compound, space group, method, remark, magnetic moment per formula unit [μB]
YScO2(O2), P-1, r2SCAN, -, 0.00
barium ferromolybdate, I4/mmm, PBE+U, other calculations of this phase find no net moment, 4.0
B4Rh5Sr2, Fmmm, r2SCAN, -, 0.00
triclinic zinc molybdate, -, r2SCAN, -, 0.00